Q: What does r²SCAN give for Ca2Pd3AlSi4 [P-4m2]?
A: The conventional cell volume is 175.5 Å³ and the number of atoms in the cell is 10.

Q: What does r²SCAN give for La3Cu2Al3 [Cmcm]?
A: The volume of the unit cell (Z = 4) is 737.3 Å³.

Task: estimate the r²SCAN result for Mn5Fe5C4 [P1].
Answer: cell volume 136.9 Å³ and number of formula units Z 1

Task: estimate the r2SCAN+U result for CdFeO3 [R-3c].
Answer: unit-cell volume (hexagonal axes) 319.5 Å³ and number of atoms in the cell 30

Task: estimate the r²SCAN result for TiTc2Al [Fm-3m].
Answer: volume of the unit cell (Z = 4) 229.6 Å³

Q: What does GFN1-xTB (tight binding) give for Ge (germanium)?
A: The unit-cell volume (8 atoms) is 195.1 Å³.

Task: estimate the MACE-MPA-0 (machine-learned potential) result for Sb3Al3P5As [Pmm2].
Answer: conventional cell volume (Z = 1) 300.3 Å³

Task: estimate the r²SCAN result for V3CrPt4 [I4/mmm] (remark: doubtful).
Answer: unit cell volume 228.5 Å³ and number of formula units Z 2

Q: What does GGA-PBEsol give for LiSnNO [R3m]?
A: The unit cell volume (hexagonal axes) is 158.1 Å³ and the number of formula units Z is 3.

Task: estimate the r²SCAN result for MnPd6In [I4mm].
Answer: volume of the unit cell (16 atoms) 247.0 Å³ and volume per atom 15.44 Å³

Task: estimate the PBE+D3(BJ) result for WReS2Te2 [P3m1].
Answer: conventional cell volume 120.9 Å³, number of formula units Z 1 and volume per atom 20.15 Å³

Q: What does r²SCAN give for Ag4SiGeTe6 [Cm]?
A: The cell volume is 741.9 Å³ and the number of formula units Z is 2.